Simulation summary

Compound & Space group & Functional & Result \\
\hline
Tl2CO3 & Cm & r²SCAN & cell volume (Z = 2) 229.9 Å³ \\
Ta$_2$Mo$_2$Ge$_3$Si$_5$ & Amm2 & AM05 & volume of the unit cell (24 atoms) 343.6 Å³; volume per atom 14.32 Å³ \\